DFT results

According to PBE+U, Ga5Cu3Gd2 (Ibam, #72) has a cell volume V (40 atoms) of 717.6 Å³.

According to r2SCAN meta-GGA, Nb6Zr (I4/mmm, #139) has a cell volume V of 262.1 Å³, a number of formula units Z of 2 and a volume per atom of 18.72 Å³.